compound & space group & method & shear modulus μ [GPa] & Young's modulus of elasticity [GPa] \\
\hline
Li$_3$BaF$_5$ & R3m, rhombohedral & r²SCAN & 26 & 69 \\
ScPb$_2$ & Cmcm, orthorhombic & r²SCAN & 27 & 69 \\
Cr$_2$BeB$_2$ & P4/mbm, tetragonal & r²SCAN & 212 & 503 \\
DyYFe$_2$O$_6$ & Pmc2$_1$, orthorhombic & r²SCAN+U & 91 & 237 \\
W$_2$NiBe$_2$Si & Cmcm, orthorhombic & r²SCAN & 177.9 & 435 \\
CsCl-type TmAu & - & PBE & 35.6 & 95 \\
WCoGe & Pnma, orthorhombic & r²SCAN & 86 & 229 \\
Th$_3$SnN & Pm$\bar{3}$m, cubic & r²SCAN & 35 & 94 \\